Cu8Ge (space group I4/mmm) | revTPSS | enthalpy of formation: 0.0 eV/atom